formula & space group & case & method & result \\
\hline
LiMgCu4 & F-43m & face: (1 0 0) & a learned potential, on slabs that it relaxed and DFT didn't & mean surface energy of the equilibrium shape, from slabs that a learned potential relaxed and DFT didn't 1.34 J/m²; share of the equilibrium shape on its main form of face, from slabs that a learned potential relaxed and DFT didn't 38 %; flatness of the equilibrium shape, from slabs that a learned potential relaxed and DFT didn't 1; elongation of the equilibrium shape, from slabs that a learned potential relaxed and DFT didn't 1; sphericity of the equilibrium shape, from slabs that a learned potential relaxed and DFT didn't 0.98; share of the equilibrium shape on {100}, from slabs that a learned potential relaxed and DFT didn't 12 % \\
Ga2GeO5 & P2/m & - & a learned potential, on slabs that it relaxed and DFT didn't & mean surface energy of the equilibrium shape, from slabs that a learned potential relaxed and DFT didn't 0.86 J/m²; share of the equilibrium shape on its main form of face, from slabs that a learned potential relaxed and DFT didn't 43 %; flatness of the equilibrium shape, from slabs that a learned potential relaxed and DFT didn't 1.26; elongation of the equilibrium shape, from slabs that a learned potential relaxed and DFT didn't 1.71; sphericity of the equilibrium shape, from slabs that a learned potential relaxed and DFT didn't 0.82 \\